Within strained cells' stresses (r2SCAN+rVV10), HgCd2SeS2 (Cmc21) is found to have a P-wave modulus M as provided to AMSET of 79 GPa. Within strained cells' stresses (r2SCAN+rVV10), Hg2BeTe3 (Cc) (temperature: 900, bands: hse06, carriers: electrons, doping: 19) is found to have a P-wave modulus M as provided to AMSET of 75 GPa. Within strained cells' stresses (r2SCAN+rVV10), InAsSe (Pnma) is found to have a P-wave modulus M as provided to AMSET of 40 GPa. Within strained cells' stresses (r2SCAN), BeSiP2 (I-42d) is found to have a P-wave modulus M as provided to AMSET of 201 GPa. Tl2SiTe2Se (P21/c, monoclinic) (temperature: 600, bands: hse06, carriers: electrons, doping: 19) was studied in strained cells' stresses (r2SCAN+rVV10), where its P-wave modulus M as provided to AMSET equals 34 GPa. Sn2P2Se6 (P21/c, monoclinic) was studied in strained cells' stresses (r2SCAN+rVV10), where its P-wave modulus M as provided to AMSET equals 45 GPa. Cu3Au3Ta2Te8 (R3m, rhombohedral) (temperature: 600, bands: hse06, carriers: holes, doping: 19) was studied in strained cells' stresses (r2SCAN+rVV10), where its P-wave modulus M as provided to AMSET equals 63 GPa.